Simulation summary

When H3Se2 (P1, #1) is calculated with rev-vdW-DF2 (remark: doubtful: two programs disagree under rev-vdW-DF2), the unit cell volume (10 atoms) is 168.3 Å³ and the volume per atom is 16.83 Å³.